| Crystal | Space group | Functional | Theoretical band gap by G0W0 [eV] |
|---|---|---|---|
| ordered Ti3Sn2W1.5Mo0.5O16 | P1 | G₀W₀@r2SCAN | 3.32 |